First-principles data

r²SCAN gives Mg5Sn2 [Cmcm, #63] a DOS at E_F with SOC of 0.36 per eV per atom.